Simulation summary

| formula | symmetry | case | functional | remark | result |
|---|---|---|---|---|---|
| Cu3Co4Ge2 | P-3m1 | - | DFT (r2SCAN) | doubtful; without LO-TO splitting | highest phonon wavenumber at q = 0 (without LO–TO splitting) 268 cm-1 |
| BaSr6Zn2 | C2/m | - | DFT (r2SCAN) | - | bulk modulus K 15 GPa |
| Ca3Ge2As4 | P2_1/c | V_Ca, Wyckoff 4e, fractional coordinates (0.26, 0.06, 0.51), defect formation energy minimized over allowed chemical potentials | r2SCAN with HSE06 band edges | further charges may be stable | charge-state -2 formation energy (E_F at the VB maximum) 2.76 eV |
| RuSe2 | Pa-3 | F on Se's site | r2SCAN with HSE06 band edges | - | 0–0 transition energy for hole capture starting from charge state 0 1.02 eV; reorganization energy for hole capture by the q = 0 defect 0.17 eV; mean energy of the phonons coupled to hole capture by a centre of charge 0 27 meV; lower bound on the HR factor for hole capture at charge 0 6.3; classical barrier for nonradiative hole capture in charge state 0 1.09 eV; emission peak energy for radiative hole capture in charge state 0 0.85 eV |
| Y(CN2)F | P2_1/m | T = 600 K | DFT (r2SCAN) | - | median v_g of heat-carrying phonons along the direction of lowest κ 2.1 km/s; median relaxation time τ of the heat carriers in the most thermally resistive direction 3.1 ps |
| Al(SeO4)F | C2/c | - | DFT (r2SCAN) | - | phonon free energy F_ph(50 K) 82 meV per atom; phonon free energy F_ph(100 K) 81 meV per atom; phonon free energy F_ph(200 K) 74 meV per atom; phonon free energy F_ph(298 K) 61 meV per atom; phonon free energy F_ph(600 K) -14 meV per atom; phonon free energy F_ph(1000 K) -165 meV per atom |
| Gd2Pd2O5 | P4_2/m | T = 300 K | DFT (r2SCAN) | - | frequency at 50% cumulative lattice thermal conductivity for 100 nm grains 70 cm-1; frequency at 90% cumulative lattice thermal conductivity for 100 nm grains 224 cm-1 |
| B20 RuGe | - | - | DFT (r2SCAN) | - | average linear thermal expansion coefficient at 100 K 4.3 ×10⁻⁶ K⁻¹; average linear thermal expansion coefficient at 200 K 6.4 ×10⁻⁶ K⁻¹; average linear thermal expansion coefficient at 300 K 6.9 ×10⁻⁶ K⁻¹; average linear thermal expansion coefficient at 400 K 7.2 ×10⁻⁶ K⁻¹; average linear thermal expansion coefficient at 500 K 7.3 ×10⁻⁶ K⁻¹; average linear thermal expansion coefficient at 700 K 7.4 ×10⁻⁶ K⁻¹ |
| TaNb4Pt | P2_1/m | - | DFT (r2SCAN) | - | ω_p 4.53 eV; square root of the mean-square Fermi velocity 4.15 ×10⁵ m/s; ρ_0 × λ 10.8 ×10⁻¹⁶ Ω m²; minimum unscreened plasma frequency 4.23 eV; ħω_p (max) 4.86 eV; product of resistivity and electron mean free path along the most favourable axis 9.35 ×10⁻¹⁶ Ω m² |
| Sm2Ta3O8S2 | Pnnm | - | DFT (r2SCAN) | - | crystallographic density D_x 8.05 g/cc; energy relative to competing phases -6 meV per atom |
| Ga2VPO8 | P-4 | periodic 1/1 multilayer | LDA+U | doubtful | reciprocal of the direction-averaged inverse hole effective mass 6.795 m_e |
| CsEuS2 | P6_3/mmc | - | r2SCAN+rVV10 | - | optical reflectivity R at 450 nm 16 %; optical reflectivity R at 550 nm 14 %; optical reflectivity R at 633 nm 14 %; optical reflectivity R at 650 nm 14 % |
| Au9ZnGa2 | P4/mmm | - | DFT (LDA) | - | near-Fermi-level density of states (DOS, window half-width ≈ 0.4 eV) 0.372 states/eV per atom |
| TiSnTe4 | P3m1 | +1.5% equibiaxial strain in (0001) | r2SCAN+rVV10 | - | lowest optical phonon frequency at Γ (imaginary shown as negative) 17.59 cm-1 |
| Ca2Ir4Ga3Sn | P-4m2 | - | TPSS | - | near-Fermi-level density of states (DOS, window half-width ≈ 0.4 eV) 0.413 states/eV per atom |
| ordered Al0.75Ga0.25N | P6_3mc | - | hybrid DFT (HSE06) | doubtful: it includes the strain energy of another functional's geometry | ΔH_mix relative to AlN (P63mc) and GaN (P63mc) 2.278 meV per atom |
| Ca3Au2Ga4 | C2/m | - | DFT (r2SCAN) | - | elastic stiffness constant C46 -5.4 GPa |
| CoAg4Al3 | R3m | no spin | N12 | - | near-Fermi-level density of states (DOS, window half-width ≈ 0.4 eV) 0.466 states/eV per atom |
| Pb2CdO2IBr | Cm | - | r2SCAN+rVV10 | - | formation energy relative to the convex hull 5 meV per atom; cohesion energy 3.49 eV/atom; crystallographic density D_x 7.50 g/cc; E_form (SOC) -1.102 eV/atom |
| Sn2Zn2SeTe3 | P3m1 | - | r2SCAN+rVV10 | - | a-axis lattice constant 4.154 Å; length of lattice vector c 18.79 Å; crystallographic density D_x 4.909 g/cc; average nearest-neighbor distance ⟨d_NN⟩ 2.695 Å |
| YPt2Ga2 | I4/mmm | - | DFT (r2SCAN) | - | partial DOS of Y 4d states at E_F per eV and Y atom 0.63; partial DOS of Pt 5d states at E_F per eV and Pt atom 0.29; partial DOS of Ga 4s states at E_F per eV and Ga atom 0.068; partial DOS of Ga 4p states at E_F per eV and Ga atom 0.41 |
| InGaP2(110) with a ScGa overlayer | - | - | r2SCAN with HSE06 band edges | this method failed its lab check | n-type barrier height 0.55 eV; p-type barrier height 1.18 eV |
| MoCuRu3Ni3 | Pmm2 | - | DFT (PBEsol) | - | bulk modulus K 255 GPa |
| CuTaSe3 | Pnma | - | r2SCAN shifted to the HSE06 gap | - | n_∞ 3.64; high-frequency relative permittivity 13.2; n(589 nm) 3.20; birefringence in the long-wavelength limit 0.825; double refraction for 589 nm light 1.108; lowest photon energy with direct absorption coefficient α_dir ≥ 1 μm⁻¹ 0.85 eV |